Computed values

monoclinic Au₈Al₂Bi in C2/m by r2SCAN meta-GGA → gold 5d occupation number per atom 9.7, centre of gravity of the occupied Au 5d states with respect to the Fermi energy -4.96 eV, aluminum 3p occupation number per atom 2.4, centre of gravity of the occupied Al 3p states with respect to the Fermi energy -4.78 eV, bismuth 6s occupation number per atom 2.0, centre of gravity of the occupied Bi 6s states with respect to the Fermi energy -11.13 eV